Calculated properties

compound  symmetry  method  remark  result
TaAl₃O₇  #65  MACE-MPA-0+D3(BJ) (machine-learned potential)  -  cell volume 231.7 Å³; number of formula units Z 2
SnGeS₂Se₂  #6  MACE-MPA-0+D3(BJ) (machine-learned potential)  -  conventional cell volume 135.1 Å³; number of formula units Z 1
AlAu₅  #123  HSE06  doubtful: it relaxed to a cell whose proportions differ from the given one's by over 8%  unit cell volume 102.4 Å³; number of atoms in the cell 6
Zn₃SSe₂  #156  PET-OMAD-S (machine-learned potential)  -  unit cell volume (Z = 1) 127.7 Å³
beta-VTeO4  P21/c  r²SCAN  -  cell volume V (Z = 4) 324.5 Å³
Sr2CeIrO6  P21/c  r²SCAN  -  unit-cell volume 282.4 Å³; number of atoms in the cell 20
BiAg₂SbSe₄  #10  PBEsol  -  unit-cell volume (8 atoms) 186.3 Å³
AlNiY₄  #11  r²SCAN  -  unit cell volume (Z = 2) 306.7 Å³; volume per atom 25.56 Å³
CrMn₂Se₄  #1  r²SCAN  -  volume of the unit cell 327.9 Å³; number of formula units Z 2
CeTaC2  R-3m  r²SCAN  -  cell volume (hexagonal axes) 163.7 Å³; number of formula units Z 3
Ga₂Nb₂Hf  #127  r²SCAN  -  volume of the conventional unit cell 174.1 Å³; number of atoms in the cell 10; volume per atom 17.41 Å³
Ce5CmP6  C2/m  r2SCAN+rVV10  -  cell volume (24 atoms) 606.7 Å³
Ru2VSi  Fm-3m  rev-vdW-DF2  -  volume of the conventional unit cell 206.2 Å³; number of formula units Z 4
SnZn₃Ti₁₂  #47  r²SCAN  -  unit cell volume 264.6 Å³; number of atoms in the cell 16
Zn₂SiS₂  #160  r²SCAN  -  unit cell volume (hexagonal axes) 1186 Å³; number of atoms in the cell 60; volume per atom 19.76 Å³
V₄NaO₉  #7  r2SCAN+U  -  volume of the unit cell 335.4 Å³; number of atoms in the cell 28
W₄C₃  #139  r2SCAN+D3(BJ)  -  cell volume 156.6 Å³; number of atoms in the cell 14
Ni₃W₆Si₄  #12  r²SCAN  -  unit cell volume (Z = 2) 336.7 Å³
Ni3Ag3Sn2  P4mm  PBEsol  -  cell volume 121.8 Å³; number of atoms in the cell 8
IrTeSe  Cm  r²SCAN  -  volume of the unit cell 393.8 Å³; number of atoms in the cell 18
CoIr₄Hf₅  #123  r²SCAN  not the ground state  unit cell volume (Z = 1) 171.1 Å³; volume per atom 17.11 Å³
KZn₄B₃O₉  #13  BLYP  -  unit cell volume (34 atoms) 467.2 Å³
InNi₂Co₂U  #20  SevenNet-0 (machine-learned potential)  -  cell volume (24 atoms) 340.8 Å³
Zn8Se7Te  R3m  Stillinger-Weber (force field)  -  unit cell volume (hexagonal axes) 1132 Å³; number of formula units Z 3